{"formula": "Au2KP3", "sg": "C2/c, #15", "xc": "r2SCAN+rVV10", "unit-cell volume [Å³]": 515.3, "number of formula units Z": 4}
{"formula": "B19 NiTi", "xc": "MACE-MPA-0 (machine-learned potential)", "conventional cell volume [Å³]": 53.91, "number of atoms in the cell": 4, "volume per atom [Å³]": 13.48}
{"formula": "ZnCu2Au", "sg": "I-4m2, #119", "xc": "HSE06", "volume of the conventional unit cell [Å³]": 111.5, "number of atoms in the cell": 8, "volume per atom [Å³]": 13.94}
{"formula": "Zn2IrY3Mg3", "sg": "P-62m, #189", "xc": "r2SCAN", "unit cell volume [Å³]": 199.6, "number of atoms in the cell": 9}
{"formula": "Ge7C", "sg": "R3", "xc": "LDA", "unit cell volume (hexagonal axes, Z = 3) [Å³]": 426.7}
{"formula": "YTaO4", "sg": "I-4m2", "xc": "PBE", "volume of the conventional unit cell (12 atoms) [Å³]": 179.4}
{"formula": "Mn3OF5", "sg": "C2/m, #12", "xc": "r2SCAN+U", "cell volume V (36 atoms) [Å³]": 449.6}
{"formula": "Al8Pt3Sc3", "sg": "C2/m, #12", "xc": "r2SCAN", "volume of the unit cell [Å³]": 472.1, "number of atoms in the cell": 28}
{"formula": "AlZnHf4C2", "sg": "P-6m2, #187", "xc": "r2SCAN", "cell volume [Å³]": 131.4, "number of atoms in the cell": 8, "volume per atom [Å³]": 16.43}
{"formula": "Ni5GaAs", "sg": "P4/mmm", "xc": "LAK", "volume of the conventional unit cell (7 atoms) [Å³]": 87.64}
{"formula": "B1 InN", "xc": "LDA", "cell volume V (Z = 4) [Å³]": 99.20}
{"formula": "zinc-blende SiSn", "xc": "PBEsol", "unit cell volume [Å³]": 215.6, "number of formula units Z": 4}
{"formula": "CuPdHf", "sg": "I4mm, #107", "xc": "r2SCAN+SOC", "unit-cell volume [Å³]": 95.27, "number of atoms in the cell": 6}
{"formula": "B2 PdTi", "sg": "Pm-3m", "xc": "PBE", "volume of the unit cell [Å³]": 32.01, "number of atoms in the cell": 2}
{"formula": "Te2SeO7", "sg": "Pmn21, #31", "xc": "r2SCAN", "conventional cell volume [Å³]": 313.2, "number of formula units Z": 2}
{"formula": "TiSiC2", "sg": "P-4m2, #115", "xc": "PET-MAD-S 1.6 (machine-learned potential)", "unit cell volume (Z = 1) [Å³]": 46.72}
{"formula": "AuLaGe", "sg": "P63/mmc, #194", "xc": "PBEsol", "volume of the unit cell (Z = 2) [Å³]": 139.0}
{"formula": "Pt9Si", "sg": "Cmcm", "xc": "r2SCAN", "unit cell volume [Å³]": 2474, "number of atoms in the cell": 160, "volume per atom [Å³]": 15.46}
{"formula": "monoclinic Lu2O3", "sg": "C2/m", "xc": "r2SCAN+D3(BJ)-ATM", "volume of the conventional unit cell [Å³]": 383.1, "number of formula units Z": 6}
{"formula": "Cd2SnO4", "sg": "Pbca", "xc": "r2SCAN", "unit-cell volume [Å³]": 364.6, "number of atoms in the cell": 28}
{"formula": "GaInSe2", "sg": "P-6m2, #187", "xc": "SevenNet-0+D3(BJ) (machine-learned potential)", "volume of the unit cell [Å³]": 218.5, "number of formula units Z": 2}
{"formula": "hexagonal close-packed Al", "xc": "r2SCAN", "unit cell volume [Å³]": 32.06, "number of atoms in the cell": 2}
{"formula": "Hf3ZrN", "sg": "Cm", "xc": "r2SCAN+rVV10", "cell volume V [Å³]": 372.8, "number of atoms in the cell": 20}
{"formula": "AuAg2Mg3Ca6", "sg": "Cmmm, #65", "xc": "PET-OMAD-S (machine-learned potential)", "unit cell volume [Å³]": 639.6, "number of formula units Z": 2}
{"formula": "Zr2PdSi2", "sg": "Immm", "xc": "r2SCAN", "volume of the unit cell (10 atoms) [Å³]": 169.9, "volume per atom [Å³]": 16.99}
{"formula": "tetragonal SrC2", "xc": "r2SCAN", "volume of the conventional unit cell [Å³]": 114.5, "number of atoms in the cell": 6}
{"formula": "Cd3HgTe4", "sg": "Pm-3m", "xc": "r2SCAN+D3(BJ)", "unit cell volume [Å³]": 221.4, "number of atoms in the cell": 8}
{"formula": "V8Mo", "sg": "I4/mmm", "xc": "PBEsol", "volume of the unit cell [Å³]": 237.5, "number of formula units Z": 2, "volume per atom [Å³]": 13.19}
{"formula": "InCo5Sc2Si2", "sg": "P4/mbm, #127", "xc": "r2SCAN", "unit-cell volume [Å³]": 276.4, "number of atoms in the cell": 20}
{"formula": "MgCaY2Cs2Se6", "sg": "Amm2, #38", "xc": "PET-MAD-S 1.6 (machine-learned potential)", "conventional cell volume (Z = 2) [Å³]": 800.0}
{"formula": "Co2Te3O12", "sg": "Cmm2", "xc": "r2SCAN", "volume of the conventional unit cell (34 atoms) [Å³]": 384.2}
{"formula": "Sn2Zn2Sb3P", "sg": "C2, #5", "xc": "r2SCAN+rVV10", "unit cell volume [Å³]": 458.9, "number of formula units Z": 2}